According to r2SCAN + SOC, Zr6Co23 in Fm-3m has an orbital moment μL of Zr for spins parallel to the a axis of -0.014 μB.
At the r2SCAN + SOC level, CuPdF4 in P21/c shows an orbital moment μL of Cu for spins parallel to the a axis of 0.029 μB, an orbital moment μL of Pd for spins parallel to the a axis of 0.014 μB, a Cu orbital moment for magnetization along the b axis of 0.044 μB and a Pd orbital moment for magnetization along the b axis of 0.001 μB.
According to r2SCAN + SOC, CaNi2Pd in R-3m has an orbital moment of Ni for c-axis magnetisation of 0.041 μB.
According to r2SCAN + SOC, NaMg2VF8 in Cmmm has an orbital moment of V for c-axis magnetisation of -0.046 μB and a V orbital moment for magnetization along the b axis of -0.038 μB.
At the r2SCAN + SOC level, Ti5Co6Ni in Immm shows a Ni orbital moment for magnetization along the b axis of 0.060 μB.
At the r2SCAN + SOC level, NiRuRh2 in P4/mmm shows an orbital moment of Ni for c-axis magnetisation of 0.070 μB, an orbital moment μL of Ni for spins parallel to the a axis of 0.057 μB and an orbital moment μL of Ru for spins parallel to the a axis of 0.002 μB.